Calculated properties

| compound | space group | system | theory | remark | defect formation energy E^f for a mid-gap Fermi level [eV] |
|---|---|---|---|---|---|
| trigonal Mo3Se4S2 | No. 156 | selenium vacancy, 1b position, (x, y, z) = (1/3, 2/3, 0.08), growth chemical potentials giving the defect its lowest E_form | r2SCAN+rVV10 with HSE06 band edges | further charges may be stable | 1.66 |